First-principles data

Within r2SCAN meta-GGA, Na2NpPuN4 [P2/m] (at 600 K) is found to have a κL,a of 1.6 W m⁻¹ K⁻¹, a κ_lat (b axis) of 4.1 W m⁻¹ K⁻¹ and a κph ∥ c of 3.6 W m⁻¹ K⁻¹.
Within r2SCAN meta-GGA, Ca4PtO6 [R-3c, No. 167] (T = 600 K) is found to have a κL,a of 1.9 W m⁻¹ K⁻¹, a κ_lat (b axis) of 1.9 W m⁻¹ K⁻¹ and a κph ∥ c of 2.8 W m⁻¹ K⁻¹.
Ca3MoN4 [Pmn21, No. 31] (T = 600 K) was studied in r2SCAN meta-GGA, where its phononic part of the thermal conductivity equals 5.0 W m⁻¹ K⁻¹, its isotopically pure lattice thermal conductivity equals 5.0 W m⁻¹ K⁻¹, its lattice thermal conductivity at a grain size of 100 nm equals 3.8 W m⁻¹ K⁻¹, its thermal diffusivity of the lattice equals 2.1 mm²/s, its CV equals 2.34 MJ/(m³ K) and its heat-capacity-weighted anharmonic phonon linewidth as a percentage of frequency equals 3.5.
Ba4ZrAs4 [P42/nmc, No. 137] (T = 300 K) was studied in r²SCAN+rVV10, where its phononic part of the thermal conductivity equals 1.3 W m⁻¹ K⁻¹, its isotopically pure lattice thermal conductivity equals 1.3 W m⁻¹ K⁻¹, its lattice thermal conductivity at a grain size of 100 nm equals 0.93 W m⁻¹ K⁻¹, its thermal diffusivity of the lattice equals 1.2 mm²/s, its CV equals 1.14 MJ/(m³ K) and its heat-capacity-weighted anharmonic phonon linewidth as a percentage of frequency equals 2.2.